| Formula | Space group | Functional | Result |
|---|---|---|---|
| CaSnSeS | Pmm2 | r2SCAN+rVV10 | hole effective mass along [010] 0.043 m_0; effective hole mass parallel to a 0.069 m_0; hole mass parallel to the c-axis 0.11 m_0 |
| beta-Li2TiO3 | C2/c | DFT-r2SCAN | effective mass of holes at 3° to the ab-plane normal 1.2 m_0; hole effective mass along [010] 2.9 m_0; effective mass of holes at 3° to the a-axis 3.1 m_0 |